| Compound | Space group | Functional | Result |
|---|---|---|---|
| Rh3MnSb4 | P2/m, No. 10 | r²SCAN+rVV10 | unit cell volume (Z = 1) 155.1 Å³ |
| SnAu3KSi2Te6 | P312, No. 149 | r²SCAN+rVV10 | unit-cell volume 398.3 Å³; number of atoms in the cell 13 |
| δ′-NbN | P63/mmc | PBEsol | unit-cell volume (Z = 2) 41.78 Å³ |
| In3Ni2Li3 | R3m, No. 160 | r²SCAN | cell volume (hexagonal axes) 370.3 Å³; number of atoms in the cell 24 |
| AlMnBaNaS4 | I-4, No. 82 | HSE06 | unit cell volume 384.5 Å³; number of formula units Z 2 |
| CdHgTe2 | R3m | PET-OMAD-S (machine-learned potential) | unit cell volume (hexagonal axes, 12 atoms) 413.4 Å³ |
| VW2Si6 | C2/m | r²SCAN | unit cell volume (Z = 2) 236.6 Å³ |
| TlMoO4 | Cmmm, No. 65 | r²SCAN | unit cell volume 154.5 Å³; number of formula units Z 2 |
| TiCa2Si3O10 | P-1, No. 2 | r²SCAN | unit cell volume 172.6 Å³; number of atoms in the cell 16 |
| LiBaVO4 | P63 | r²SCAN | conventional cell volume 215.0 Å³; number of atoms in the cell 14 |
| MoTa4TiAs6 | P-6m2, No. 187 | r²SCAN | unit-cell volume 205.9 Å³; number of formula units Z 1; volume per atom 17.16 Å³ |
| W4VB3 | Cmcm, No. 63 | r²SCAN | unit cell volume 365.8 Å³; number of atoms in the cell 32; volume per atom 11.43 Å³ |
| Hf2RuPd | Fm-3m | TM | volume of the unit cell (16 atoms) 275.1 Å³ |
| Ta2O5 | Cmmm, No. 65 | MACE-MPA-0 (machine-learned potential) | volume of the unit cell (Z = 2) 198.8 Å³ |
| VGaO4 | P3121, No. 152 | r²SCAN+U | cell volume 278.3 Å³; number of atoms in the cell 18; volume per atom 15.46 Å³ |
| NaMgBN2 | I-4m2 | PBEsol | cell volume V 148.0 Å³; number of atoms in the cell 10; volume per atom 14.80 Å³ |
| HfZr3Se8 | P-3m1 | LDA | volume of the conventional unit cell (12 atoms) 279.5 Å³; volume per atom 23.29 Å³ |
| Co21Hf2B6 | Fm-3m, No. 225 | PBE | unit cell volume (Z = 4) 1181 Å³ |
| Ag4S3 | I41/amd, No. 141 | PBEsol | volume of the conventional unit cell 657.6 Å³; number of formula units Z 4 |
| Zr2V3IrGa2 | Imm2 | PBEsol | unit cell volume 248.5 Å³; number of atoms in the cell 16; volume per atom 15.53 Å³ |
| PbSb | P-6m2, No. 187 | PBEsol | unit-cell volume 56.23 Å³; number of formula units Z 1 |
| ordered Cd0.5Hg0.5Se | P-4m2, No. 115 | PBE | unit cell volume 120.8 Å³; number of atoms in the cell 4 |
| Pb2SnCGe2 | C2, No. 5 | PET-OMAD-S (machine-learned potential) | unit cell volume 308.5 Å³; number of formula units Z 2 |
| La5O10Te2Br3 | C2/m, No. 12 | r²SCAN | conventional cell volume (40 atoms) 791.6 Å³; volume per atom 19.79 Å³ |
| CuRuMoW | Pmm2, No. 25 | MACE-MPA-0 (machine-learned potential) | volume of the conventional unit cell (Z = 1) 57.90 Å³ |
| zircon-type ScPO4 | - | revPBE+D3 | unit-cell volume (Z = 4) 253.0 Å³ |
| InHf3N4 | Pm-3m, No. 221 | PBEsol | cell volume (Z = 1) 94.77 Å³ |
| Fe2CuSr3O6 | P4/mmm, No. 123 | LDA | volume of the unit cell 147.4 Å³; number of atoms in the cell 12 |
| InGa4P2As3 | R3m | GFN1-xTB (tight binding) | unit cell volume (hexagonal axes) 708.3 Å³; number of atoms in the cell 30 |
| CuCl2 | Pbca, No. 61 | r²SCAN | unit-cell volume 267.8 Å³; number of atoms in the cell 12 |
| ordered Mg0.5Zn0.5O | P3m1, No. 156 | vdW-DF-cx | unit cell volume 48.19 Å³; number of atoms in the cell 4 |
| MgLaSi | C2/m, No. 12 | r²SCAN | volume of the unit cell (12 atoms) 297.5 Å³ |